Simulation summary

## Cu3Sn co-doped with Zn (15 of 30 Cu sites) and In (3 of 10 Sn sites)
r²SCAN results
remark: it fails the test of stability
volume change on forming from the elements: -3.79 %
heat of formation: 0.0266 eV/atom
energy above competing phases: 0.1170 eV/atom

## AuZn3
r²SCAN results
volume change on forming from the elements: -0.617 %
heat of formation: -69.2 kJ/mol
energy above competing phases: -23.2 kJ/mol
Young's modulus: 88.1 GPa
bulk modulus: 117 GPa
shear modulus: 32 GPa

## PtIn2 IMC
r²SCAN results
volume change on forming from the elements: -3.24 %
heat of formation: -176.1 kJ/mol
energy above competing phases: -14.4 kJ/mol
Young's modulus: 85.1 GPa
bulk modulus: 108 GPa
shear modulus: 31 GPa

## Ga-alloyed Cu3Sb (Ga site fraction 2/6 on the Sb sublattice)
r²SCAN results
volume change on forming from the elements: -11.5 %
heat of formation: 0.0304 eV/atom
energy above competing phases: 0.069 eV/atom